Calculated properties

According to PBEsol, H3ILi4 (space group No. 221) has a bulk modulus K of 26 GPa.
At the r2SCAN level, F6LiRb2Y (space group No. 225) shows a bulk modulus K of 44 GPa.